We ran DFT-PBEsol on Ca2MgIn3Zn4 [C222] (remark: doubtful) and found that its mixing energy relative to CaMg2Zn2 and CaIn2Zn2 in the I4/mmm structure is -19.52 meV/atom.